Na₄Ag₂SbBi [Amm2, No. 38] | DFT-HSE06 | calculated widest gap near the Fermi level 0.983 eV | calculated gap between filled and empty levels 0.983 eV
MgCd₂ZnO₄ (magnesium cadmium zinc oxide) [P2/m, No. 10], neutral V(Zn), supercell of 32 atoms | MVS | calculated widest gap near the Fermi level 1.739 eV | calculated gap between filled and empty levels 0.000 eV
RbSbF₃Br [P1̄, No. 2] | DFT-r2SCAN | calculated widest gap near the Fermi level 4.194 eV | calculated gap between filled and empty levels 4.194 eV
BaSrTe₂ (barium strontium telluride) [R3m, No. 160] | HISS | calculated widest gap near the Fermi level 2.776 eV | calculated gap between filled and empty levels 2.776 eV